First-principles data

Within TM, a (010)-oriented surface of orthorhombic Ag3 Al2 Au8 [Cmmm] (22.4 Å thick layer) is found to have a theoretical band gap of 0.0 eV.
Ca4Sc7HfZr4AsS23 [P1] was studied in DD-r2SCANH with spin-orbit coupling, where its theoretical band gap equals 2.1 eV.
Within GLLB-SC, monoclinic Cd4 Mg3 S2 Te6 Zn1 [Cm] is found to have a theoretical band gap of 2.0 eV.
tetragonal Br5 Sn2 Tl1 [I4/mcm] was studied in HSE06, where its theoretical band gap equals 3.0 eV.
orthorhombic Bi2 Mg1 O5 [Pbca] was studied in HSE06, where its theoretical band gap equals 1.7 eV.
rhombohedral Br1 F2 Na1 [R-3m] (-3.6% (0001) biaxial strain, out-of-plane dimension fixed) was studied in r2SCAN, where its theoretical band gap equals 1.6 eV.
A (001) film of Ba3Sr (about 14 Å thick ({110} on the underlying cubic axes)) was studied in HSE06, where its theoretical band gap equals 0.0 eV.
tetragonal Cu1 Ga1 Hg2 S4 [I-4] was studied in PBEsol+U, where its theoretical band gap equals 0.2 eV.
tetragonal K4 S5 U1 [I4] was studied in HSE06, where its theoretical band gap equals 2.2 eV.
monoclinic Hf1 Ni2 Sn2 Zr1 [Pm] was studied in HSE06, where its theoretical band gap equals 0.5 eV.
Within HSE06, hexagonal C1 F2 O3 Ra1 Zn1 [P63/m] is found to have a theoretical band gap of 6.8 eV.
orthorhombic stannous oxide (SnO) [Pmn21] was studied in HSE06, where its theoretical band gap equals 2.1 eV. Experiment gives SnO (P4/nmm) a band gap of 0.7 eV (indirect, approximate).
SnGeSi2 [I-42d] was studied in GW (G0W0@r2SCAN), where its theoretical band gap equals 1.1 eV.
Within HSE06, orthorhombic In1 Sn2 [Fmmm] is found to have a theoretical band gap of 0.0 eV.
triclinic Cl14 Cs1 Hf1 [P1] was studied in HSE06, where its theoretical band gap equals 1.4 eV.
trigonal Pt1 S1 Se3 Sn1 [P3m1] ([0001]–[11-20] shear strain: +0.75%) was studied in rev-vdW-DF2, where its theoretical band gap equals 0.0 eV.
monoclinic Au6 Ga2 Y1 [C2/m] was studied in r2SCAN, where its theoretical band gap equals 0.0 eV.
Within r2SCAN+rVV10, InCr2BS6 [P-1] is found to have a theoretical band gap of 1.4 eV.
Er6PtI10 [P-1] was studied in HSE06 (remark: 4f levels left out), where its theoretical band gap equals 1.2 eV.
Within evGW0@r2SCAN, tetragonal H2 Kr1 [P42/mnm] is found to have a theoretical band gap of 13.8 eV.
trigonal Cu2 Ga2 Mg1 Y1 [P-3m1] was studied in PBEsol, where its theoretical band gap equals 0.0 eV.
Within HSE06, wolframite-type magnesium tungsten oxide (-1% axial strain in the [010] direction) is found to have a theoretical band gap of 4.9 eV. When unstrained MgWO4 (wolframite, P2/c) is measured, the band gap is 4.06 eV (direct, optical absorption).
Within HSE06, orthorhombic Cu1 Pu1 Se3 Sr1 [Cmcm] is found to have a theoretical band gap of 1.1 eV.
orthorhombic Hf1 Pd4 Sc1 Si2 [Amm2] was studied in r2SCAN, where its theoretical band gap equals 0.0 eV.